{"formula": "triclinic HgC₂NH₂I₂", "sg": "P1̄, #2", "xc": "r2SCAN+rVV10", "shear modulus μ [GPa]": 5.2, "elastic modulus (E) [GPa]": 13.2, "Poisson's ratio": 0.28, "density [g/cc]": 4.81, "bulk modulus −V(∂P/∂V) [GPa]": 10.2, "universal anisotropic index": 2.1}
{"formula": "BaAgCr2O8", "sg": "P-1", "xc": "DFT-r2SCAN", "shear modulus μ [GPa]": 23.0, "elastic modulus (E) [GPa]": 59.7, "Poisson's ratio": 0.30, "density [g/cc]": 4.66, "bulk modulus −V(∂P/∂V) [GPa]": 46.3, "universal anisotropic index": 1.7}
{"formula": "monoclinic ZrV₂F₈", "sg": "C2/m, #12", "xc": "r2SCAN+U", "shear modulus μ [GPa]": 27.0, "elastic modulus (E) [GPa]": 71.6, "Poisson's ratio": 0.33, "density [g/cc]": 3.93, "bulk modulus −V(∂P/∂V) [GPa]": 61.6, "universal anisotropic index": 4.3}
{"formula": "tetragonal LaRuSi₃", "sg": "I4mm, #107", "xc": "DFT-r2SCAN", "shear modulus μ [GPa]": 65.5, "elastic modulus (E) [GPa]": 166, "Poisson's ratio": 0.27, "density [g/cc]": 5.94, "bulk modulus −V(∂P/∂V) [GPa]": 120, "universal anisotropic index": 0.02}
{"formula": "rhombohedral Cu₃TaTeSe₃", "sg": "R3m, #160", "xc": "DFT-r2SCAN", "shear modulus μ [GPa]": 24.5, "elastic modulus (E) [GPa]": 60.3, "Poisson's ratio": 0.23, "density [g/cc]": 6.45, "bulk modulus −V(∂P/∂V) [GPa]": 37.3, "universal anisotropic index": 0.12}
{"formula": "tetragonal CoFeVO₄", "sg": "P4₁, #76", "xc": "r2SCAN+U", "shear modulus μ [GPa]": 69, "elastic modulus (E) [GPa]": 184}
{"formula": "Sr2Ir3CuGa4", "sg": "P-4m2", "xc": "DFT-r2SCAN", "shear modulus μ [GPa]": 28.5, "elastic modulus (E) [GPa]": 78.9, "Poisson's ratio": 0.38, "density [g/cc]": 9.58, "bulk modulus −V(∂P/∂V) [GPa]": 110, "universal anisotropic index": 0.94}
{"formula": "orthorhombic SrMgAuZn₂", "sg": "Imm2, #44", "xc": "DFT-r2SCAN", "shear modulus μ [GPa]": 20.9, "elastic modulus (E) [GPa]": 55.7, "Poisson's ratio": 0.33, "density [g/cc]": 6.65, "bulk modulus −V(∂P/∂V) [GPa]": 54.4, "universal anisotropic index": 0.60}